Sr₈V₆O₁₉ (space group C2) by r2SCAN+U and HSE06 -> longitudinal piezoelectric e constant maximised over direction 0.58 C m⁻², largest longitudinal piezoelectric modulus d 2.5 pC/N, maximum shear piezoelectric charge constant 2.0 pC/N, absolute value of the hydrostatic piezoelectric modulus dh 2.0 pC/N, highest longitudinal piezoelectric coefficient g 16.0 mV m/N, largest electromechanical coupling k_t² 0.9 %